PBEsol+U predicts that ordered Mg0.5Zn0.5O [Cmmm] has a cell volume V (16 atoms) of 198.9 Å³.
SevenNet-0 (machine-learned potential) predicts that B4C4MgPb [P2/m] has a cell volume V (10 atoms) of 116.0 Å³ and a volume per atom of 11.60 Å³.
r2SCAN+rVV10 predicts that CsNpSiS4 [P-1] has a cell volume V (Z = 2) of 379.7 Å³.
r2SCAN+rVV10 gives Pb2Sn2SbP2 [R-3m] a cell volume V (hexagonal axes) of 552.7 Å³ and a number of formula units Z of 3.
PET-OMAD-S (machine-learned potential) predicts that PdSeTe [P3m1] has a cell volume V of 63.92 Å³, a number of atoms in the cell of 3 and a volume per atom of 21.31 Å³.
PET-OMAD-S (machine-learned potential) gives WMoRh2 [I4/mmm] a cell volume V of 114.6 Å³, a number of atoms in the cell of 8 and a volume per atom of 14.33 Å³.
DFT (r2SCAN) gives Fe3GeTa2 [P63/mmc] a cell volume V of 163.6 Å³ and a number of formula units Z of 2.
DFT (PBEsol) predicts that Y2MnCoPb2 [P-4m2] has a cell volume V of 133.0 Å³, a number of formula units Z of 1 and a volume per atom of 22.17 Å³.
DFT (r2SCAN) predicts that lead sesquioxide [R-3c] has a cell volume V (hexagonal axes) of 1077 Å³, a number of atoms in the cell of 60 and a volume per atom of 17.95 Å³.
DFT (PBEsol) predicts that FeAu4Zn3 [P4/mmm] has a cell volume V of 120.9 Å³, a number of atoms in the cell of 8 and a volume per atom of 15.11 Å³.
DFT (PBE) predicts that CsIr2Si2 [I4/mmm] has a cell volume V (10 atoms) of 246.4 Å³.
mBEEF predicts that CuF2SSb [Cmcm] has a cell volume V (Z = 4) of 369.4 Å³.
DFT (PBEsol) gives K2NbO6Sb [P4/mmm] a cell volume V of 126.0 Å³ and a number of atoms in the cell of 10.
DFT (r2SCAN) predicts that Cu2GeZr [P63/mmc] has a cell volume V (Z = 2) of 121.0 Å³ and a volume per atom of 15.13 Å³.
r2SCAN+rVV10 predicts that KScTe2 [R-3m] has a cell volume V (hexagonal axes) of 384.5 Å³, a number of atoms in the cell of 12 and a volume per atom of 32.04 Å³.
r2SCAN+rVV10 predicts that AlKTe2 [C2/c] has a cell volume V of 2248 Å³ and a number of atoms in the cell of 64.